Calculated properties

With r2SCAN+U, we obtain for Rb2FeO4 (space group Pnma, #62) a cell volume V of 510.4 Å³ and a number of atoms in the cell of 28.